{"formula": "Ta-V-Ru compound TaV3Ru4", "sg": "R-3m, no. 166", "xc": "DFT-r2SCAN", "net spin moment (with spin-orbit coupling) [μB per formula unit]": 3.23}